Ca<sub>2</sub>Rh<sub>5</sub>Ga<sub>4</sub> (No. 69) | DFT (r2SCAN) | maximum ρλ over the transport axes: 34.0 ×10⁻¹⁶ Ω m²
Cu3Ag3Zn2 (Pm) | DFT (r2SCAN) | maximum ρλ over the transport axes: 11.2 ×10⁻¹⁶ Ω m²